DFT results

| Compound | Symmetry | Functional | Result |
|---|---|---|---|
| Hf3SnH | Pm-3m, cubic | HSE06 hybrid DFT | unit cell volume (Z = 1) 87.43 Å³ |
| LuPdAs | P-62m, hexagonal | r2SCAN meta-GGA | unit-cell volume 165.4 Å³; number of atoms in the cell 9 |